Simulation summary

When Nb₂Ge in I4/mmm, tetragonal is calculated with r2SCAN, the energy above hull is 83 meV/atom, the cohesive energy is 6.01 eV/atom, the states at Fermi level is 0.49 per eV per atom, the unenhanced Sommerfeld coefficient is 3.45 mJ/(mol K²) and the density is 8.30 g/cm³.

When La₂AgIn₃ in Cm, monoclinic is calculated with r2SCAN, the energy above hull is 19 meV/atom, the cohesive energy is 3.60 eV/atom, the states at Fermi level is 0.61 per eV per atom, the unenhanced Sommerfeld coefficient is 8.64 mJ/(mol K²) and the density is 7.37 g/cm³.

We ran PBEsol+DMFT on the (110) Ru₂CuAl₃ surface in P4/mmm, tetragonal (8.6-Å-thick slab) and found that its electronic heat capacity coefficient γ is 6.630 mJ/(mol K²).

When IrNiIn₄ in P4/mmm, tetragonal is calculated with PBEsol+DMFT, the electronic heat capacity coefficient γ is 6.102 mJ/(mol K²).

We ran r2SCAN on Au₄InP₁₀ in R3m, rhombohedral and found that its energy above hull is 18 meV/atom, its cohesive energy is 3.47 eV/atom, its states at Fermi level is 0.32 per eV per atom, its unenhanced Sommerfeld coefficient is 11.2 mJ/(mol K²), its density is 6.92 g/cm³ and its formation energy with spin-orbit coupling is -0.157 eV/atom.

We ran PBEsol on Ca₃MgO in Pm-3m, cubic and found that its lowest optical phonon at the zone centre (negative if imaginary) is 153.5 cm⁻¹ and its entropy at 298.15 K is 160.10 J/(mol K).

When MoCr₄Pt in F-43m, cubic is calculated with r2SCAN, the energy above hull is 313 meV/atom, the cohesive energy is 4.06 eV/atom, the states at Fermi level is 1.00 per eV per atom, the unenhanced Sommerfeld coefficient is 14.22 mJ/(mol K²), the density is 10.84 g/cm³ and the formation energy with spin-orbit coupling is 0.151 eV/atom.

We ran r²SCAN+rVV10 on amorphous 62.6In₂O₃·29.3SnO₂·8.1ZrO₂ (remark: a learned potential made the glass) and found that its vibrational entropy at 300 K is 2.63 k_B per atom and its zero-point energy is 61.9 meV/atom.

When FeNi₃Pt₁₂ in P4/mmm, tetragonal is calculated with r2SCAN, the energy above hull is 21 meV/atom, the cohesive energy is 5.56 eV/atom, the states at Fermi level is 1.25 per eV per atom, the unenhanced Sommerfeld coefficient is 47.2 mJ/(mol K²), the density is 18.56 g/cm³ and the formation energy with spin-orbit coupling is -0.126 eV/atom.

When Sc₂Ni₃Rh in R-3m, rhombohedral is calculated with r2SCAN, the energy above hull is 52 meV/atom, the cohesive energy is 5.15 eV/atom, the states at Fermi level is 0.92 per eV per atom, the unenhanced Sommerfeld coefficient is 12.96 mJ/(mol K²) and the density is 7.24 g/cm³.

We ran PBEsol+DMFT on Mo₂N in Pnnm, orthorhombic and found that its electronic heat capacity coefficient γ is 5.259 mJ/(mol K²).

When Rb₂K₂F₅ in Cmce, orthorhombic is calculated with r2SCAN, the energy above hull is 55 meV/atom, the cohesive energy is 3.41 eV/atom, the states at Fermi level is 1.17 per eV per atom, the unenhanced Sommerfeld coefficient is 24.93 mJ/(mol K²) and the density is 3.29 g/cm³.

We ran r2SCAN on Ti2Rh3Ge in Cmmm and found that its energy above hull is 97 meV/atom, its cohesive energy is 5.67 eV/atom, its states at Fermi level is 0.84 per eV per atom, its unenhanced Sommerfeld coefficient is 11.94 mJ/(mol K²) and its density is 9.16 g/cm³.

We ran r²SCAN+rVV10, harmonic, at constant volume on Sr3PbSe4 in Pm-3m and found that its harmonic heat capacity at 298 K by r2SCAN is 194.4 J/(mol K).

When Ca₂Cu₂In in Cmmm, orthorhombic is calculated with r2SCAN, the energy above hull is 45 meV/atom, the cohesive energy is 3.14 eV/atom, the states at Fermi level is 0.56 per eV per atom, the unenhanced Sommerfeld coefficient is 6.55 mJ/(mol K²) and the density is 4.75 g/cm³.

When Y₂RhSn₂ in C2/m, monoclinic is calculated with r2SCAN, the energy above hull is 0.0 meV/atom, the cohesive energy is 4.95 eV/atom, the states at Fermi level is 0.47 per eV per atom, the unenhanced Sommerfeld coefficient is 5.55 mJ/(mol K²), the density is 7.15 g/cm³ and the formation energy with spin-orbit coupling is -0.912 eV/atom.

When Ag₃In₈Ga in Pm-3m, cubic is calculated with r2SCAN, the cohesive energy is 2.60 eV/atom, the states at Fermi level is 0.32 per eV per atom, the unenhanced Sommerfeld coefficient is 9.2 mJ/(mol K²) and the density is 7.47 g/cm³.

When ZrMn₄Ge₆ in Fmm2, orthorhombic is calculated with r2SCAN, the energy above hull is 248 meV/atom, the cohesive energy is 3.84 eV/atom, the states at Fermi level is 0.56 per eV per atom, the unenhanced Sommerfeld coefficient is 14.4 mJ/(mol K²) and the density is 7.05 g/cm³.

When BaPdPtIn₂ in P4/nmm, tetragonal is calculated with r2SCAN, the energy above hull is 0.0 meV/atom, the cohesive energy is 4.08 eV/atom, the states at Fermi level is 0.57 per eV per atom, the unenhanced Sommerfeld coefficient is 6.75 mJ/(mol K²), the density is 9.03 g/cm³ and the formation energy with spin-orbit coupling is -0.744 eV/atom.

We ran PBEsol+DMFT on MnV4Co2Pd in I4/mmm (on the lattice of MnFe4Co2Pd) and found that its electronic heat capacity coefficient γ is 77.664 mJ/(mol K²).

We ran PBEsol+DMFT on WMo2 in Fd-3m and found that its electronic heat capacity coefficient γ is 10.524 mJ/(mol K²).

When CaIn₂O₄ in Pnma, orthorhombic is calculated with r2SCAN, the isochoric heat capacity (50 K) is 21.0 J/(mol K), the isochoric heat capacity (100 K) is 61.6 J/(mol K), the isochoric heat capacity (200 K) is 116.2 J/(mol K), the isochoric heat capacity (298 K) is 142.1 J/(mol K), the isochoric heat capacity (600 K) is 165.2 J/(mol K) and the isochoric heat capacity (1000 K) is 170.8 J/(mol K).

When B₂CTe in I-42d, tetragonal is calculated with r2SCAN, the entropy at 298.15 K is 51.92 J/(mol K).

When TaTiSi₄ in F222, orthorhombic is calculated with PBEsol+DMFT, the electronic heat capacity coefficient γ is 3.414 mJ/(mol K²).